With r2SCAN, we obtain for RbBaCoH<sub>6</sub> (F-43m) (remark: not an altermagnet) a current spin polarization along the optimal direction of 0.00 %, a largest altermagnetic splitting between spin-up and spin-down bands of 0.00 eV and a mean altermagnetic band splitting of 0.000 eV.